{"compound": "Tl4TeIF", "space_group": "#11", "method": "r2SCAN+rVV10", "Te-site V_zz [×10²¹ V/m²]": 4.22, "η_Q(Te)": 0.31, "I-site V_zz [×10²¹ V/m²]": 5.26, "η_Q(I)": 0.87, "I quadrupolar coupling magnitude [MHz]": 87.4, "highest ν_NQR(I) [MHz]": 23.6}
{"compound": "V4MnCoO12(010) surface", "space_group": "#1", "system": "O (out of VO) termination above V (out of VO) and 2 O, from the bulk band edges", "method": "r2SCAN+U", "E_vac − E_VBM [eV]": 7.66}
{"compound": "Rh3WTi4", "space_group": "#123", "method": "r2SCAN", "bare intraband plasma frequency ħω_p [eV]": 4.18, "smallest principal Drude plasma energy ħω_p [eV]": 2.66, "lowest bulk plasmon energy [eV]": 12.03, "plasmonic figure of merit −ε′/ε″ at 633 nm": 0.04, "solar energy absorption of an opaque layer [%]": 40, "visible transmittance T_vis at a film thickness of 10 nm [%]": 21}
{"compound": "Co5MnAs", "space_group": "#123", "method": "r2SCAN", "remark": "doubtful: it relaxed to a cell whose proportions differ from the given one's by over 8%", "volume per atom [A^3/atom]": 12.7}
{"compound": "P63/mcm Ti5Si3(10-11) on Ibam Ba2ZnBi2(011)", "method": "r2SCAN+rVV10", "remark": "this method failed a lab check: work of separation", "work of separation [J/m2]": 1.80}
{"compound": "Bi3CsSe5", "space_group": "#62", "method": "vdW-DF-cx", "heat of formation [eV per atom]": -0.59}
{"compound": "FeMn10Ge9N20", "space_group": "#82", "method": "r2SCAN", "total magnetic moment per atom [μ_B/atom]": 0.10}
{"compound": "AuBiSeS", "space_group": "#160", "method": "HSE06+SOC", "intrinsic carrier conc. (T = 600 K) [cm⁻³]": 8.6e+16, "intrinsic carrier conc. (T = 900 K) [cm⁻³]": 1.7e+18}
{"compound": "Al3GaInSb5", "space_group": "#160", "system": "+3% biaxial strain parallel to (0001), zero out-of-plane strain", "method": "PET-OMat-S (machine-learned potential)", "strain energy E_s [meV atom⁻¹]": 18.06, "average in-plane stress (tensile positive) [GPa]": 2.862}
{"compound": "Si2N2O", "space_group": "Cmc21", "system": "Pd migration by the interstitial mechanism, orthorhombic, charge +1, unpaired electrons: 1", "method": "HSE06", "E_mig along [0 0 1] [eV]": 0.29}
{"compound": "VBiSrO5", "space_group": "#2", "method": "r2SCAN", "energy above the convex hull [meV atom⁻¹]": 0.0, "cohesive energy of the solid [eV per atom]": 5.39, "ρ_calc [g/cc]": 5.59, "heat of formation with spin-orbit effects included [eV per atom]": -2.470}
{"compound": "Mn2NiS4", "space_group": "#12", "method": "PET-OMat-S (machine-learned potential)", "remark": "not the ground state", "B_0 [GPa]": 102}